{"compound": "Mn3Fe4", "space_group": "I4mm", "method": "GGA-PBEsol", "remark": "doubtful", "unit cell volume (14 atoms) [Å³]": 145.4, "volume per atom [Å³]": 10.38}
{"compound": "monoclinic titanium(II) oxide", "space_group": "No. 12", "method": "DFT-LDA", "unit cell volume [Å³]": 203.2, "number of formula units Z": 10}
{"compound": "MgSiB2", "space_group": "No. 131", "method": "r2SCAN meta-GGA", "unit cell volume (Z = 2) [Å³]": 95.60}
{"compound": "LuCd4O10B3", "space_group": "No. 8", "method": "SCAN", "unit cell volume [Å³]": 420.5, "number of atoms in the cell": 36}
{"compound": "magnesium zirconium molybdate (MgZrMo3O12)", "space_group": "No. 33", "method": "HSEsol", "unit cell volume [Å³]": 1207, "number of formula units Z": 4}
{"compound": "AlV4S8", "space_group": "F-43m", "method": "r2SCAN meta-GGA", "unit cell volume [Å³]": 913.1, "number of atoms in the cell": 52}
{"compound": "Zn2CdMg2S5", "space_group": "No. 119", "method": "PET-OMAD-S (machine-learned potential)", "unit cell volume [Å³]": 431.4, "number of formula units Z": 2, "volume per atom [Å³]": 21.57}
{"compound": "mercuric telluride (HgTe)", "space_group": "No. 13", "method": "r2SCAN meta-GGA", "unit cell volume (12 atoms) [Å³]": 395.3}
{"compound": "Rh6ScSiP3", "space_group": "No. 174", "method": "r2SCAN meta-GGA", "unit cell volume (11 atoms) [Å³]": 154.3}
{"compound": "Hf5VAg4", "space_group": "Cmmm", "method": "r2SCAN meta-GGA", "unit cell volume (Z = 2) [Å³]": 385.9}
{"compound": "RuK2Cs2O4", "space_group": "No. 12", "method": "r2SCAN meta-GGA", "unit cell volume [Å³]": 387.5, "number of atoms in the cell": 18}
{"compound": "Ga7InSe4S4", "space_group": "No. 8", "method": "PET-OMAD-S+D3(BJ) (machine-learned potential)", "unit cell volume [Å³]": 709.7, "number of atoms in the cell": 32, "volume per atom [Å³]": 22.18}
{"compound": "19H-carborundum", "method": "GGA-PBE", "unit cell volume [Å³]": 400.8, "number of atoms in the cell": 38}
{"compound": "Al2ZnNi5", "space_group": "No. 65", "method": "GGA-PBEsol", "unit cell volume [Å³]": 179.4, "number of atoms in the cell": 16}
{"compound": "SnBi2O4", "space_group": "No. 1", "method": "r2SCAN+rVV10", "unit cell volume [Å³]": 1339, "number of atoms in the cell": 77}
{"compound": "diamond-cubic germanium", "space_group": "No. 227", "method": "GGA-PBE", "unit cell volume [Å³]": 191.8, "number of atoms in the cell": 8, "volume per atom [Å³]": 23.97}
{"compound": "KCaBi", "space_group": "P4/nmm", "method": "HSE06 hybrid DFT", "unit cell volume (6 atoms) [Å³]": 246.7}
{"compound": "hafnium digermanide (HfGe2)", "space_group": "No. 180", "method": "DFT-LDA", "unit cell volume (9 atoms) [Å³]": 151.5}
{"compound": "BeMgSe2", "space_group": "No. 122", "method": "r2SCAN meta-GGA", "unit cell volume [Å³]": 341.0, "number of formula units Z": 4, "volume per atom [Å³]": 21.31}
{"compound": "PdAuZn", "space_group": "Cm", "method": "DFT-LDA", "unit cell volume (12 atoms) [Å³]": 174.1}
{"compound": "Mo4HfGe3", "space_group": "No. 46", "method": "GGA-PBE", "unit cell volume [Å³]": 509.8, "number of atoms in the cell": 32}
{"compound": "CuFe3", "space_group": "No. 63", "method": "EAM (force field)", "unit cell volume [Å³]": 192.4, "number of formula units Z": 4}
{"compound": "Ir6Ac4O19", "space_group": "No. 197", "method": "r2SCAN meta-GGA", "unit cell volume (58 atoms) [Å³]": 777.2}
{"compound": "Ni3La2As4", "space_group": "No. 115", "method": "r2SCAN meta-GGA", "unit cell volume (9 atoms) [Å³]": 167.7}
{"compound": "NbWC2", "space_group": "No. 25", "method": "MACE-MPA-0 (machine-learned potential)", "unit cell volume (Z = 1) [Å³]": 43.74}
{"compound": "TiBeN2", "space_group": "No. 62", "method": "r2SCANh", "unit cell volume (16 atoms) [Å³]": 140.6}
{"compound": "SnGeBi2Te5", "space_group": "R3m", "method": "DFT-LDA", "unit cell volume (hexagonal axes, Z = 3) [Å³]": 849.6, "volume per atom [Å³]": 31.47}
{"compound": "InAg2Sc", "space_group": "No. 225", "method": "r2SCAN meta-GGA", "unit cell volume (Z = 4) [Å³]": 306.1}
{"compound": "LiRhSe2", "space_group": "R-3m", "method": "MS0", "unit cell volume (hexagonal axes) [Å³]": 219.5, "number of formula units Z": 3, "volume per atom [Å³]": 18.29}
{"compound": "Ru2SiSe4", "space_group": "Fd-3m", "method": "r2SCAN meta-GGA", "unit cell volume (Z = 8) [Å³]": 1124}
{"compound": "Zr6Cs12AsF33", "space_group": "No. 1", "method": "r2SCAN meta-GGA", "unit cell volume (Z = 1) [Å³]": 1087}
{"compound": "L21 AlFe2Nb", "method": "HSE06 hybrid DFT", "unit cell volume [Å³]": 199.8, "number of formula units Z": 4}